[r2SCAN] KGdPd6 [Fm-3m]: ρ = 9.81 g cm⁻³, E_compound − E_competing phases = 192 meV/atom, E_coh per atom = 3.94 eV/atom, N(EF) = 0.72 per eV per atom
[r2SCAN+rVV10] O'3-NaNiO2 [C2/m]: ρ = 4.89 g cm⁻³, E_coh per atom = 4.38 eV/atom; vs observed: density 4.72 g/cm³ (monoclinic low-temperature form)
[r2SCAN] AlB2-type TiB2 [P6/mmm]: ρ = 4.50 g cm⁻³, E_compound − E_competing phases = -258 meV/atom, N(EF) = 0.12 per eV per atom; vs observed: density 4.48 g/cm³ (fiber)
[r2SCAN+rVV10] Cs3Pt2Ge2Cl [Pmmn]: ρ = 5.78 g cm⁻³, E_coh per atom = 3.87 eV/atom, N(EF) = 0.115 per eV per atom